| formula | symmetry | case | method | remark | result |
|---|---|---|---|---|---|
| YMg₂Cu₉ | No. 194 | - | DFT (r2SCAN) | without LO-TO splitting | highest phonon wavenumber at q = 0 (without LO–TO splitting) 300 1/cm |
| Ta₂MnCo₉ | No. 123 | - | DFT (r2SCAN) | - | Im ε_inter at ħω = 0.5 eV 57; Im ε_inter at ħω = 0.75 eV 46; Im ε_inter at ħω = 1 eV 49; Im ε_inter at ħω = 1.25 eV 50; Im ε_inter at ħω = 1.5 eV 34; Im ε_inter at ħω = 2 eV 32 |
| CdGa₄As₄Se | No. 160 | temperature: 300 | Boltzmann equation in PET-MAD, on a structure that the potential relaxed and DFT didn't | - | coherence (tunnelling) conductivity normalised to total κL at 300 K (BTE, MLIP force constants) 1.23 %; relative contribution of four-phonon processes to the scattering of heat-carrying modes at 300 K, from the Boltzmann transport equation with a machine-learned potential 14.2 %; MFP below which phonons contribute 50% of κ_lat at 300 K (ML potential, BTE) 60.9 nm; lattice contribution to the a-axis thermal conductivity at 300 K (MLFF + BTE) 13.94 W m-1 K-1; lattice contribution to the thermal conductivity along b at 300 K (Boltzmann transport, ML interatomic potential) 13.94 W m-1 K-1; MLIP-based BTE lattice thermal conductivity along c at 300 K 5.77 W m-1 K-1 |
| K₄AuHCl₂ | No. 10 | - | r²SCAN+rVV10 | - | hole effective mass along [010] 3.3 m_e; hole effective mass at 2° from the c axis 12 m_e |